* Al3BC3 (P63/mmc): AFQMC on cohesion (with the RPA's size correction) auxiliary-field QMC cohesive energy E_coh 5.761 eV atom⁻¹, relative correlation contribution to the cohesive energy 28 %